Within r2SCAN, triclinic Al2BeB28 [#1] is found to have an average QTAIM atomic volume of Be of 2.2 Å³, an average QTAIM atomic volume of Al of 4.1 Å³ and an average QTAIM atomic volume of B of 8.3 Å³. Within r2SCAN, rhombohedral RhBi2NaO6 [#146] is found to have an average QTAIM atomic volume of Na of 7.8 Å³, an average QTAIM atomic volume of Bi of 16.8 Å³, an average QTAIM atomic volume of Rh of 11.3 Å³ and an average QTAIM atomic volume of O of 13.9 Å³. InGeTe3 [P-31m] was studied in r2SCAN+rVV10, where its average QTAIM atomic volume of In equals 20.3 Å³, its average QTAIM atomic volume of Ge equals 19.8 Å³ and its average QTAIM atomic volume of Te equals 39.8 Å³. tetragonal K2CeP2O8 [#141] was studied in r2SCAN, where its average QTAIM atomic volume of K equals 21.4 Å³, its average QTAIM atomic volume of Ce equals 14.9 Å³, its average QTAIM atomic volume of P equals 2.8 Å³ and its average QTAIM atomic volume of O equals 16.7 Å³.